Simulation summary

r2SCAN+rVV10 with HSE06 band edges run on BaGa2As2 in #14, V_{As}, Wyckoff position 4e (0.29, 0.11, 0.97), at the chemical potential limit most favorable to the defect finished: formation energy for E_F in the middle of the band gap = 1.70 eV
r2SCAN with HSE06 band edges run on RuAsSe in #4, V_{Se}, 2a (0.35, 0.88, 0.88), allowed μ_i giving the lowest defect ΔH_f (remark: further charges may be stable) finished: formation energy for E_F in the middle of the band gap = 2.43 eV
r2SCAN with HSE06 band edges run on alpha-bismuth tantalate, Ti_{Ta}, at the chemical potential limit most favorable to the defect (remark: further charges may be stable) finished: formation energy for E_F in the middle of the band gap = 0.27 eV
r2SCAN with HSE06 band edges run on SrTaF7 in #11, Li_{Sr}, at the chemical potential limit most favorable to the defect (remark: further charges may be stable) finished: formation energy for E_F in the middle of the band gap = 0.25 eV
r2SCAN+rVV10 with HSE06 band edges run on Cd2Sn2AsP3 in #5, P_{As}, at the chemical potential limit most favorable to the defect finished: formation energy for E_F in the middle of the band gap = 0.01 eV
r2SCAN+rVV10 with HSE06 band edges run on Cu2InGaTe2Se2 in C2, Mg on Ga's site, in the growth that favours it most finished: formation energy for E_F in the middle of the band gap = 0.33 eV
r2SCAN with HSE06 band edges run on yttrium metaborate in #72, V_{B}, 4b (0.5 0 0.25), allowed μ_i giving the lowest defect E_form (remark: further charges may be stable) finished: formation energy for E_F in the middle of the band gap = 1.65 eV
r2SCAN+rVV10 with HSE06 band edges run on Ba3SnTeS4 in #63, La_{Ba}, 4c position, (x, y, z) = (0, 0.05, 0.25), growth chemical potentials minimizing the defect's E_form finished: formation energy for E_F in the middle of the band gap = 0.80 eV
r2SCAN with HSE06 band edges run on SrMgSbF in #129, V_{Sb}, at the chemical potential limit most favorable to the defect finished: formation energy for E_F in the middle of the band gap = 1.01 eV
r2SCAN+rVV10 with HSE06 band edges run on ordered Mg0.25Hg0.75S in #215, La_{Hg}, at the chemical potential limit most favorable to the defect finished: formation energy for E_F in the middle of the band gap = 0.78 eV
r2SCAN with HSE06 band edges run on Sr3Ga4O9 in P-1, interstitial H, in the growth that favours it most finished: formation energy for E_F in the middle of the band gap = 0.29 eV
r2SCAN with HSE06 band edges run on K2Ag4S3 in #12, Fe_{Ag}, Wyckoff position 4i (0.49, 0, 0.62), at the chemical potential limit that most favours the defect (remark: further charges may be stable) finished: formation energy for E_F in the middle of the band gap = 0.99 eV
r2SCAN with HSE06 band edges run on yttrium aluminium monoclinic (Y4Al2O9), Al_{i}, at the chemical potential limit most favorable to the defect (remark: further charges may be stable) finished: formation energy for E_F in the middle of the band gap = -1.76 eV
r2SCAN+rVV10 with HSE06 band edges run on 1T-zirconium(IV) sulfide, O_{S}, at the chemical potential limit most favorable to the defect finished: formation energy for E_F in the middle of the band gap = 0.71 eV
r2SCAN with HSE06 band edges run on Sc2S3 in P-1, Hf on Sc's site, site 2i at 0.33 0.84 0.48, in the growth that favours it most finished: formation energy for E_F in the middle of the band gap = -0.73 eV
r2SCAN with HSE06 band edges run on Ag3BiO3 in I41, Ag vacancy, site 8b at 0.03 0.59 0.12, in equilibrium with the phases into which the crystal would decompose (remark: further charges may be stable) finished: formation energy for E_F in the middle of the band gap = -0.10 eV
r2SCAN+rVV10 with HSE06 band edges run on Cd4Te3Se in Pmm2, interstitial Te, in the growth that favours it most finished: formation energy for E_F in the middle of the band gap = 1.50 eV
r2SCAN+rVV10 with HSE06 band edges run on Nb2SiTe4 in #14, N_{Te}, Wyckoff position 4e (0.38, 0.52, 0.62), at the chemical potential limit most favorable to the defect finished: formation energy for E_F in the middle of the band gap = 2.99 eV
r2SCAN with HSE06 band edges run on MgP2 in P43212, Se on P's site, site 8b at 0.02 0.02 0.63, in the growth that favours it most finished: formation energy for E_F in the middle of the band gap = 1.80 eV
r2SCAN+rVV10 with HSE06 band edges run on Cu2In2Te3S in #5, V_{Cu}, at the chemical potential limit most favorable to the defect finished: formation energy for E_F in the middle of the band gap = 0.03 eV
r2SCAN with HSE06 band edges run on cubic perovskite CsCaF3 in Pm-3m, La on Ca's site, in the growth that favours it most (remark: further charges may be stable) finished: formation energy for E_F in the middle of the band gap = -2.00 eV
r2SCAN+rVV10 with HSE06 band edges run on NaP15 in #2, Ge_{P}, Wyckoff position 2i (0.34, 0.69, 0.93), at the chemical potential limit that most favours the defect finished: formation energy for E_F in the middle of the band gap = 0.73 eV
r2SCAN with HSE06 band edges run on Ag2BiSbSe4 in #74, Sr_{Ag}, 4a (0, 0, 0), allowed μ_i giving the lowest defect ΔH_f (remark: further charges may be stable) finished: formation energy for E_F in the middle of the band gap = 0.54 eV
r2SCAN+rVV10 with HSE06 band edges run on CsLiHgTe2 in #119, F_{Te}, at the chemical potential limit most favorable to the defect (remark: further charges may be stable) finished: formation energy for E_F in the middle of the band gap = 1.47 eV
r2SCAN+rVV10 with HSE06 band edges run on germanium diselenide in #43, Sb_{Ge}, 16b (0.12 0.14 -0.02), allowed μ_i giving the lowest defect E_form finished: formation energy for E_F in the middle of the band gap = 1.08 eV
r2SCAN+rVV10 with HSE06 band edges run on AgAl3As2Te2 in P-4m2, As on Al's site, site 2f at 0.5 0.5 0.28, in the growth that favours it most (remark: further charges may be stable) finished: formation energy for E_F in the middle of the band gap = 1.16 eV
r2SCAN with HSE06 band edges run on Sr2Ge3O8 in #12, V_{O}, Wyckoff site 8j, x = 0.09, y = 0.22, z = 0.88, optimal growth conditions for forming the defect (remark: further charges may be stable) finished: formation energy for E_F in the middle of the band gap = 0.58 eV
r2SCAN with HSE06 band edges run on bixbyite dysprosia, Zn_{Dy}, 8a (0, 0, 0), allowed μ_i giving the lowest defect ΔH_f finished: formation energy for E_F in the middle of the band gap = 1.07 eV
r2SCAN with HSE06 band edges run on DyPS4 in I41/acd, Hf on Dy's site, site 8a at 0 0.25 0.38, in the growth that favours it most (remark: further charges may be stable) finished: formation energy for E_F in the middle of the band gap = 1.13 eV
r2SCAN with HSE06 band edges run on ordered Hg0.5Cd0.5O in #12, Cd_{Hg}, equilibrated with the crystal's decomposition phases (remark: The perfect crystal gains by a distortion that a defect or a carrier set off in another calculation, so it is probably unstable at 0 K, and these numbers are for the undistorted form) finished: formation energy for E_F in the middle of the band gap = 1.03 eV
r2SCAN with HSE06 band edges run on Sr2ScGaS5 in Cmc21, Ga vacancy, in the growth that favours it most finished: formation energy for E_F in the middle of the band gap = 1.43 eV
r2SCAN with HSE06 band edges run on NbRhGe in #216, In_{Ge}, at the chemical potential limit most favorable to the defect finished: formation energy for E_F in the middle of the band gap = 0.88 eV